r2SCAN predicts that zircon-type yttrium(III) phosphate has a unit-cell volume of 287.3 Å³ and a number of atoms in the cell of 24.